r2SCAN meta-GGA predicts that InCa3O (P63/mmc) has a cell volume (Z = 2) of 239.2 Å³. PET-OMAD-S+D3(BJ) (machine-learned potential) predicts that 3R-InCuO2 has a cell volume (hexagonal axes) of 160.6 Å³ and a number of atoms in the cell of 12. r2SCAN meta-GGA predicts that MgPt3 (Pm-3m) has a cell volume of 60.62 Å³, a number of atoms in the cell of 4 and a volume per atom of 15.15 Å³. HSE12s predicts that Mn2EuAs2 (P-3m1) (remark: not the ground state; doubtful) has a cell volume of 123.2 Å³ and a number of formula units Z of 1. optB88-vdW predicts that Mo2SeTe3 (P3m1) has a cell volume of 154.1 Å³, a number of atoms in the cell of 6 and a volume per atom of 25.69 Å³. r²SCAN+D3 predicts that cubic Laves phase Pt2La has a cell volume of 471.1 Å³ and a number of formula units Z of 8. r2SCAN meta-GGA gives Mo5VSi2 (P-4m2) a cell volume of 114.4 Å³ and a number of atoms in the cell of 8. r2SCAN meta-GGA predicts that Cu3Sn (P63/mmc) has a cell volume (Z = 2) of 112.3 Å³.